With DFT-HSE06, we obtain for BeAlO(PO$_4$) [Pnma] a unit cell volume (Z = 4) of 302.4 Å³ and a volume per atom of 9.450 Å³.
With DFT-PBEsol, we obtain for Mg$_2$ZrTi [P4mm] a unit cell volume (4 atoms) of 83.05 Å³.
Calculations on GaAl$_3$O$_6$ [Cm] with DFT-HSE06 yield a unit cell volume of 192.0 Å³, a number of atoms in the cell of 20 and a volume per atom of 9.600 Å³.
With AM05, we obtain for Na$_2$SiO$_3$ (disodium metasilicate) [Cmc2$_1$] a unit cell volume (24 atoms) of 315.4 Å³.
Calculations on ZrTiGeSi$_3$ [Pmma] with DFT (LDA) yield a unit cell volume of 181.9 Å³ and a number of atoms in the cell of 12.
Calculations on monoclinic O8P2SrTi [No. 12] with r2SCAN+D3(BJ)-ATM yield a unit cell volume (24 atoms) of 306.7 Å³.
With AM05, we obtain for MgHgSiGeAs$_4$ [I$\bar{4}$] a unit cell volume of 389.7 Å³ and a number of formula units Z of 2.
Calculations on CoRh$_4$Al$_5$ [P4/m] with MACE-MPA-0 (machine-learned potential) yield a unit cell volume of 131.8 Å³ and a number of atoms in the cell of 10.
Calculations on CeZrTaN3 [P21/m] with DFT-r2SCAN yield a unit cell volume (12 atoms) of 153.2 Å³.
Calculations on Hf2WCr3 [R-3m] with DFT-r2SCAN yield a unit cell volume (hexagonal axes) of 283.0 Å³ and a number of atoms in the cell of 18.
With DFT-PBEsol, we obtain for Pb$_6$S$_2$Te$_3$Se [C2] a unit cell volume of 715.5 Å³ and a number of formula units Z of 2.
With PW91, we obtain for YScN2 [P4/mmm] a unit cell volume (Z = 1) of 52.54 Å³.
With MS1, we obtain for Mg$_3$VRh$_4$ [P4/mmm] a unit cell volume of 114.1 Å³ and a number of formula units Z of 1.
With DFT-r2SCAN, we obtain for LiMnF4 [I41md] a unit cell volume of 265.9 Å³ and a number of atoms in the cell of 24.
With WC, we obtain for Cd$_2$Hg$_4$S$_3$Se$_3$ [Cm] a unit cell volume of 652.9 Å³ and a number of atoms in the cell of 24.
Calculations on CuSn4 [Ccce] with DFT-PBEsol yield a unit cell volume (20 atoms) of 466.8 Å³.
With DFT-r2SCAN, we obtain for Mg2TiB6 [P6/mmm] a unit cell volume (Z = 3) of 248.1 Å³.
Calculations on NiPt5Al2 [I4/mmm] with DFT-r2SCAN yield a unit cell volume of 227.4 Å³ and a number of atoms in the cell of 16.
With PET-OMat-S (machine-learned potential), we obtain for C$_3$Si [P3m1] a unit cell volume (Z = 1) of 32.80 Å³.
With revTPSS, we obtain for Sr$_2$HgGe [Pm$\bar{3}$m] a unit cell volume of 470.7 Å³ and a number of atoms in the cell of 16.
With r2SCAN+U, we obtain for KNiO$_2$ [P2$_1$/c] a unit cell volume of 93.52 Å³, a number of atoms in the cell of 8 and a volume per atom of 11.69 Å³.
Calculations on Ga$_2$CO [Cm] with PBE+D3(BJ) yield a unit cell volume (Z = 2) of 100.5 Å³.
Calculations on monoclinic AlBeMnO4 [No. 14] with r2SCAN+U yield a unit cell volume of 247.8 Å³ and a number of formula units Z of 4.
Calculations on Ta2Nb [I4/mmm] with DFT-r2SCAN yield a unit cell volume of 108.4 Å³, a number of formula units Z of 2 and a volume per atom of 18.06 Å³.